Simulation summary

DFT (r2SCAN) gives CdScSbTe (R3m) a formation energy from the elements of -0.63 eV atom⁻¹.
DFT (r2SCAN) predicts that La4Cu3Au (Pmm2) has a ρλ product along the least favorable axis of 24.5 ×10⁻¹⁶ Ω m² and a spin polarization P of the electric current of -8 %.
DFT (r2SCAN) gives Sc6RuP2 (P-62m) a density of electronic states at ε_F of 0.73 per eV per atom.
r2SCAN+rVV10 predicts that HgP2 (R3m) has a root-mean-square displacement of Hg along one axis at 298 K of 0.232 Å and a root-mean-square displacement of P along one axis at 298 K of 0.120 Å.
vdW-DF3-opt2 predicts that UB2 (P6/mmm) has a magnetization M of 0.00 μ_B/atom.
DFT (r2SCAN) predicts that Ag3Cu3P2S8 (P1) has a temperature derivative of the energy gap at 300 K of -0.34 meV/K, a band gap ZPR of -115 meV, an E_g(300 K) − E_g(static lattice) of -166 meV, a temperature-induced bandgap shift from 0 K to 300 K of -51 meV and an average ion-clamped dielectric constant of 7.50.
DFT (r2SCAN) predicts that Hf4AuC2Bi (P-6m2) has an elastic shear modulus of 61.4 GPa, a modulus of elasticity of 162 GPa, a Poisson's ratio σ of 0.32, a density of 13.8 g/cm^3, a K of 152 GPa and a universal anisotropy index (5G_V/G_R + K_V/K_R − 6) of 0.44.
hybrid DFT (HSE06) predicts that CaBe2O3 (P-62m) has a calculated VBM–CBM gap of 5.77 eV.
r2SCAN+rVV10 predicts that PaAs(100) with a ruthenium(10-10) overlayer has an interfacial work of separation of 4.44 J m-2, a shortest film–substrate distance of 2.39 Å and a ΔΦ (film relative to the substrate) of 1.51 eV.
mBEEF gives MgZn2S2Te (P3m1) a V/N of 23.8 Å³ per atom.
SevenNet-0 (machine-learned potential) gives Mn2NiAl2B2 (Cmmm) (remark: doubtful: it relaxed to a cell whose proportions differ from the given one's by over 8%) a formation energy from the elements of -0.52 eV atom⁻¹.
DFT (r2SCAN) predicts that PbTeF6 (P21/c) has a C46 of 5.7 GPa.